DFT results

DFT (PBEsol) gives AlGaIn₃P₅ [R3m] a directionally averaged hole effective mass (harmonic mean) of 0.186 m0.

rVV10 gives an isolated sheet of BN [P-6m2] (3 layers) a cleaving energy of 0.48 J/m².

DFT (PBEsol) predicts that Rb₆SeTe₂ [Immm] has a V/N of 47.3 Å3/atom.

r2SCAN meta-GGA gives the (110) surface of ordered Hf₀.₅Zr₀.₅Os [Fm-3m] an E_vac − EF of 4.43 eV.